Simulation summary

[DFT-r2SCAN] Tl₃NbSe₄ (No. 217): unit cell volume (16 atoms) = 504.3 Å³, volume per atom = 31.52 Å³
[DFT-r2SCAN] TmAlO₃ perovskite: cell volume V (Z = 4) = 198.0 Å³
[DFT-PBEsol] NpAs₂ (No. 64): unit-cell volume (Z = 8) = 488.6 Å³
[DFT-r2SCAN] Ga2ZrO5 (Cmcm): unit cell volume (Z = 4) = 386.6 Å³, volume per atom = 12.08 Å³
[PBE+D3(BJ)] Hf₃ZrSeS₃Te₄ (No. 8): cell volume (24 atoms) = 619.0 Å³
[SCAN] CuIr (No. 187): volume of the conventional unit cell (Z = 1) = 25.77 Å³
[DFT-r2SCAN] CaPtGe (No. 109): cell volume V = 263.2 Å³, number of atoms in the cell = 12
[PET-OMAD-S (machine-learned potential)] hcp Mg (No. 194): cell volume V = 44.83 Å³, number of atoms in the cell = 2
[MACE-MPA-0 (machine-learned potential)] LuYTl₆ (No. 123): unit cell volume = 214.9 Å³, number of formula units Z = 1
[optB88-vdW] fcc Pd: unit-cell volume = 60.96 Å³, number of atoms in the cell = 4
[DFT-PBEsol] Fe₂Mn₃Pd₄ (No. 12) (remark: not the ground state): unit-cell volume = 246.3 Å³, number of atoms in the cell = 18, volume per atom = 13.68 Å³
[DFT-PBEsol] Y₄SiSeS₂ (No. 10): unit cell volume (Z = 1) = 176.2 Å³, volume per atom = 22.03 Å³
[rev-vdW-DF2] ordered MoSe₀.₅Te₁.₅ (No. 44): unit-cell volume (24 atoms) = 587.7 Å³
[BEEF-vdW] CsBa₂O₆At (No. 148): conventional cell volume (hexagonal axes) = 621.1 Å³, number of formula units Z = 3
[DFT-PBE] NbO₂ (No. 60): cell volume = 143.8 Å³, number of formula units Z = 4
[SevenNet-l3i5 (machine-learned potential)] FeNiCo2Ge8 (Immm) (remark: doubtful: it relaxed to a cell whose proportions differ from the given one's by over 8%): volume of the unit cell (24 atoms) = 407.8 Å³
[DFT-r2SCAN] SrO2 (Immm): cell volume = 91.26 Å³, number of formula units Z = 2
[DFT-PBE] RuCoNiAl₃ (No. 99): unit cell volume (6 atoms) = 74.90 Å³
[DFT-r2SCAN] NbAu2 (I4/mmm): unit cell volume = 104.8 Å³, number of formula units Z = 2
[HISS] BaCdSn (No. 63): volume of the unit cell = 412.3 Å³, number of atoms in the cell = 12
[DFT-r2SCAN] Sc₆(CN₂)₃N₄ (No. 12): cell volume (Z = 2) = 450.3 Å³, volume per atom = 11.85 Å³
[DFT-r2SCAN] Li₂Cd₂O₃ (No. 12): volume of the unit cell = 165.2 Å³, number of atoms in the cell = 14
[DFT-PBEsol] NiCuIn2 (P2/m): unit cell volume (12 atoms) = 208.0 Å³
[DFT-HSE06] PdPtSi (No. 216): volume of the unit cell = 182.9 Å³, number of formula units Z = 4, volume per atom = 15.24 Å³
[PBE+D3] InGaN₂ (No. 8): unit-cell volume = 221.5 Å³, number of formula units Z = 4
[optB86b-vdW] hexagonal diamond Si (No. 194): volume of the unit cell = 81.11 Å³, number of atoms in the cell = 4
[DFT-r2SCAN] HfZr₂TiSi₈ (No. 8): volume of the unit cell (24 atoms) = 383.7 Å³
[DFT (LDA)] Ag3SbO4 (R3c) (remark: doubtful): unit-cell volume (hexagonal axes) = 695.0 Å³, number of atoms in the cell = 48, volume per atom = 14.48 Å³
[DFT-PBEsol] Fe₃CoPt₄ (No. 123): unit-cell volume = 106.3 Å³, number of atoms in the cell = 8
[DFT-r2SCAN] SrRh₆As₄ (No. 139): volume of the unit cell = 381.9 Å³, number of atoms in the cell = 22
[DFT-r2SCAN] TmPtScO₅ (No. 156): cell volume V (8 atoms) = 94.64 Å³
[DFT-PBEsol] ScAgZn₂ (No. 225): unit cell volume (16 atoms) = 255.6 Å³